Computed values

With r2SCAN+rVV10, we obtain for triclinic C20H24N2O14Rb2 (space group P-1) a hole density of states mass of 2.0 m_e, an effective density of valence states at 300 K of 7.3e+19 per cm³ and a distance to the next valence band of 0.21 eV.
Calculations on orthorhombic K(H2S)(SH) (space group Cmc2_1) with r2SCAN+rVV10 yield a hole density of states mass of 4.1 m_e, an effective density of valence states at 300 K of 2.1e+20 per cm³ and a distance to the next valence band of 0.10 eV.
With r2SCAN+rVV10, we obtain for NaCuBr4 (space group P21/c) a hole density of states mass of 3.9 m_e, an effective density of valence states at 300 K of 1.9e+20 per cm³ and a distance to the next valence band of 0.07 eV.
With r2SCAN+rVV10, we obtain for monoclinic Bi2HgO4 (space group C2/m) a hole density of states mass of 2.0 m_e, an effective density of valence states at 300 K of 6.8e+19 per cm³ and a distance to the next valence band of 0.37 eV.